DFT results

Fe2AuAl3 (P4/mmm), (101) surface, ending in half a plane of Al over AuAl and, on the other side, ending in half a plane of Al over Fe by r2SCAN -> mean surface energy 1.71 J/m², mean tensile surface stress averaged over directions 2.2 N/m
DyZn12 (I4/mmm), (110)-oriented surface, outermost layer 2 Zn, subsurface 2 Zn and 2 Zn and, on the other side, outermost layer 2 Zn, subsurface 2 Zn and DyZn2 by r2SCAN -> mean surface energy 1.34 J/m², mean tensile surface stress averaged over directions 1.9 N/m
Ca2LaAg2Al7 (R-3m), (10-11)-oriented surface, outermost layer Ag, subsurface 2 Al and, on the other side, outermost layer Ca, subsurface Al by r2SCAN -> mean surface energy 1.07 J/m², mean tensile surface stress averaged over directions 1.3 N/m
La2Ni7 (R-3m), (01-12) surface, ending in La over 2 Ni and, on the other side, ending in 2 Ni over LaNi2 by r2SCAN -> mean surface energy 1.57 J/m², mean tensile surface stress averaged over directions 1.9 N/m